Ba3Pt2Sn7 in Cmmm by r²SCAN → minimum Pt–Sn interatomic distance 2.67 Å, minimum Ba–Sn interatomic distance 3.44 Å